Calculated properties

Task: estimate the OFR2 result for MnS6F2 (C2/m) (-1.2% biaxial strain in the (010) plane).
Answer: magnetization M 0.56 μ_B/atom